InPt₂Y₆ in Immm by DFT (r2SCAN) => yttrium 4d density of states at the Fermi energy per eV per yttrium atom 0.83, platinum 5d density of states at the Fermi energy per eV per platinum atom 0.099, indium 5s density of states at the Fermi energy per eV per indium atom 0.024, indium 5p density of states at the Fermi energy per eV per indium atom 0.25
antiperovskite Mn3ZnN in Pm-3m by DFT (r2SCAN) => manganese 3d density of states at the Fermi energy per eV per manganese atom 0.48, zinc 3d density of states at the Fermi energy per eV per zinc atom 0.014, nitrogen 2p density of states at the Fermi energy per eV per nitrogen atom 0.077